- PbSnSSe (space group R3m): SevenNet-0 (machine-learned potential) cell volume V (hexagonal axes, Z = 3) 331.3 Å³
- C4H9NO4S (space group Pc): r²SCAN+D3(BJ) unit cell volume 352.2 Å³, number of atoms in the cell 38
- Ta2Cr3NbC6 (space group Pmmm): PBEsol cell volume V 120.3 Å³, number of formula units Z 1
- HfZrAu8 (space group P4/m): PET-OMat-S (machine-learned potential) cell volume 182.4 Å³, number of formula units Z 1
- rhombohedral MoLi₃O₃H₃ (space group #146): r2SCAN volume of the conventional unit cell (hexagonal axes) 295.8 Å³, number of formula units Z 3, volume per atom 9.861 Å³
- CdS (space group P63mc): CHGNet 0.3.0 (machine-learned potential) conventional cell volume 419.1 Å³, number of formula units Z 8, volume per atom 26.19 Å³
- monoclinic NbAgO₃ (space group #12): TM volume of the conventional unit cell (20 atoms) 260.6 Å³
- orthorhombic Mn₂BaO₄ (space group #57): r²SCAN+U+rVV10 unit cell volume 365.7 Å³, number of formula units Z 4
- Ca2LaFeO6 (space group R-3): PBE cell volume (hexagonal axes) 405.5 Å³, number of formula units Z 3
- hexagonal close-packed Tl: LAK cell volume V (2 atoms) 71.38 Å³, volume per atom 35.69 Å³
- trigonal Mg₄S₂SeTe (space group #156): PBEsol unit cell volume (8 atoms) 206.7 Å³
- tetragonal TiZrHf₆N₂ (space group #139): r2SCAN unit cell volume 358.6 Å³, number of formula units Z 2, volume per atom 17.93 Å³
- monoclinic Sn₂Ge₂CSi₇ (space group #8): SevenNet-l3i5 (machine-learned potential) cell volume (24 atoms) 504.8 Å³
- orthorhombic SnPbO₃ (space group #63): PBEsol unit cell volume (Z = 4) 279.5 Å³
- BeSc(SH)3S (space group P1): r²SCAN+rVV10 conventional cell volume 145.1 Å³, number of formula units Z 1
- RuCo2Ni3Si3 (space group Amm2): SevenNet-l3i5 (machine-learned potential) (remark: doubtful: it relaxed to a cell whose proportions differ from the given one's by over 8%) conventional cell volume 209.1 Å³, number of atoms in the cell 18